Tb$_{2}$MgPd$_{2}$ in No. 127 was studied in r2SCAN meta-GGA (remark: 4f moments left out), where its net magnetic moment μ equals 0.00 μ_B/atom.
CaRhGe2 in Immm was studied in r2SCAN meta-GGA, where its interband ε$_{2}$ at 3 eV equals 9.3 and its interband ε$_{2}$ at 5 eV equals 7.9.
Within r2SCAN+rVV10, a (001) slab of orthorhombic CaPbO$_{3}$ (5.7 Å thick) is found to have a surface formation energy of 1.21 J m⁻².
HfHg$_{6}$ in No. 123 was studied in r2SCAN meta-GGA, where its calculated bandgap energy equals 0.00 eV.
Within r2SCAN+U+rVV10, Mn$_{3}$PtO$_{8}$ in No. 166 is found to have a volume magnetization μ$_{0M}$ of 0.81 T.
C$_{16}$H$_{14}$N$_{4}$O$_{4}$ in No. 2 was studied in r2SCAN+rVV10 shifted to the HSE06 gap, where its static refractive index n(0) equals 1.94, its high-frequency dielectric constant equals 3.78, its index of refraction n for 589 nm light equals 2.37, its double refraction at long wavelengths equals 0.617, its birefringence (λ = 589 nm) equals 0.901 and its direct-transition absorption onset at α = 1 × 10⁴ cm⁻¹ equals 2.13 eV.
Within r2SCAN meta-GGA, Zr$_{2}$CrTi$_{3}$ in No. 194 is found to have a DOS within ~0.4 eV of E$_{F}$ of 1.316 states/eV per atom.
YRh$_{2}$Zn$_{4}$ in No. 136 was studied in r2SCAN meta-GGA, where its magnitude of the Zn quadrupole coupling constant equals 15.4 MHz and its highest-frequency Zn NQR line equals 4.43 MHz.
Within r2SCAN+rVV10, FrTlI2 in R-3m is found to have a Tl 6s orbital occupancy per atom of 2.0, an occupied Tl 6s band center relative to the valence band maximum of -3.66 eV, a Tl 6p orbital occupancy per atom of 0.9, an I 5p orbital occupancy per atom of 5.5 and an occupied I 5p band center relative to the valence band maximum of -0.98 eV.
Mn3Fe2NiAl6 in Cmmm was studied in PBEsol+DMFT, where its maximum PM-phase persistent d-shell moment equals 2.416 μB and its largest instantaneous d-shell moment m$_{inst}$ equals 2.838 μB.
LiTlTe2 in I-42d was studied in r2SCAN shifted to the HSE06 gap with spin–orbit coupling, where its static refractive index n(0) equals 2.98, its high-frequency dielectric constant equals 8.89, its index of refraction n for 589 nm light equals 3.55, its double refraction at long wavelengths equals 0.012, its birefringence (λ = 589 nm) equals 0.017 and its direct-transition absorption onset at α = 1 × 10⁴ cm⁻¹ equals 1.21 eV.
Positive charge carriers (holes) in ordered Ba$_{0.5}$Sr$_{1.5}$Ge in No. 26 was studied in HSE06 with spin–orbit coupling, where its max. power factor/τ (T = 300 K) equals 4.6 ×10¹⁰ W/(m K² s).